TiZr$_{2}$N$_{3}$ in I4/mmm by SevenNet-0 (machine-learned potential) => volume of the conventional unit cell 138.0 Å³, number of formula units Z 2